Nb2PtSe7 in C2/m, no. 12 by r2SCAN+rVV10 -> energy per unit area required to peel a layer from the bulk 23.7 meV Å⁻², exfoliation energy per atom 79 meV per atom, monolayer density of states at the Fermi level 0.15 per eV per atom, band overlap energy of an isolated layer 0.03 eV, monolayer work function 5.29 eV
SrSb2F12 in P-1, no. 2 by r2SCAN+rVV10 -> energy per unit area required to peel a layer from the bulk 17.6 meV Å⁻², exfoliation energy per atom 27 meV per atom, ionization potential of the 2D sheet 11.23 eV
VF4 in Pmna by r2SCAN+U+rVV10 -> energy per unit area required to peel a layer from the bulk 12.8 meV Å⁻², exfoliation energy per atom 32 meV per atom, E_exf (lower-energy stacking) 14.3 meV Å⁻², ionization potential of the 2D sheet 8.91 eV
GeS in Cmcm, no. 63 by r2SCAN+D4 -> energy per unit area required to peel a layer from the bulk 13.5 meV Å⁻²
NbS2Br2 in C2/m by r2SCAN+rVV10 -> energy per unit area required to peel a layer from the bulk 14.5 meV Å⁻², exfoliation energy per atom 54 meV per atom, ionization potential of the 2D sheet 5.90 eV, electron affinity of the monolayer 4.02 eV
1T-SiTe2 by r2SCAN+D4 -> energy per unit area required to peel a layer from the bulk 15.8 meV Å⁻², exfoliation energy per unit area without the van der Waals term 4.47 meV Å⁻²
RbNaO in R-3m, no. 166 by r2SCAN+rVV10 -> energy per unit area required to peel a layer from the bulk 10.7 meV Å⁻²
MoSe2 in P63/mmc, no. 194 by r2SCAN+rVV10 -> energy per unit area required to peel a layer from the bulk 20.6 meV Å⁻², exfoliation energy per atom 65 meV per atom, E_exf (lower-energy stacking) 22.7 meV Å⁻², ionization potential of the 2D sheet 5.58 eV, electron affinity of the monolayer 4.01 eV
SiS2 in P21/c by r2SCAN+rVV10 -> energy per unit area required to peel a layer from the bulk 13.5 meV Å⁻², exfoliation energy per atom 51 meV per atom, ionization potential of the 2D sheet 6.81 eV, electron affinity of the monolayer 3.08 eV
ZrSiTe in P4/nmm by r2SCAN+rVV10 -> energy per unit area required to peel a layer from the bulk 28.6 meV Å⁻², exfoliation energy per atom 65 meV per atom, monolayer density of states at the Fermi level 0.24 per eV per atom, monolayer work function 4.89 eV, layer thickness between outermost atomic planes 7.04 Å
MnTeS in P2/m, no. 10 by r2SCAN+rVV10 -> energy per unit area required to peel a layer from the bulk 25.1 meV Å⁻², exfoliation energy per atom 91 meV per atom, monolayer density of states at the Fermi level 0.32 per eV per atom, monolayer work function 4.97 eV, net magnetic moment of the monolayer 3.13 μB per formula unit
C8H4CuN2O4 in Pnma by r2SCAN+rVV10 -> energy per unit area required to peel a layer from the bulk 38.7 meV Å⁻², exfoliation energy per atom 50 meV per atom, ionization potential of the 2D sheet 6.28 eV, electron affinity of the monolayer 5.73 eV
Hf5Te2 in I4/mmm by r2SCAN+rVV10 -> energy per unit area required to peel a layer from the bulk 29.4 meV Å⁻², exfoliation energy per unit area without the van der Waals term 7.6 meV Å⁻²
Ba5O4(OH)2 in P-3m1, no. 164 by r2SCAN+rVV10 -> energy per unit area required to peel a layer from the bulk 15.9 meV Å⁻², exfoliation energy per atom 17 meV per atom, E_exf (lower-energy stacking) 25.3 meV Å⁻², ionization potential of the 2D sheet 3.93 eV, electron affinity of the monolayer 1.25 eV
Ni3RhTe8 in C2/m, no. 12 by r2SCAN+rVV10 -> energy per unit area required to peel a layer from the bulk 35.4 meV Å⁻², exfoliation energy per atom 154 meV per atom, monolayer density of states at the Fermi level 0.19 per eV per atom, monolayer work function 4.82 eV, layer thickness between outermost atomic planes 2.82 Å
Sc3OCl7 in P3m1 by r2SCAN+rVV10 -> energy per unit area required to peel a layer from the bulk 11.7 meV Å⁻², exfoliation energy per atom 46 meV per atom, vacuum level difference between the two sides of the monolayer 0.15 eV, layer thickness between outermost atomic planes 2.86 Å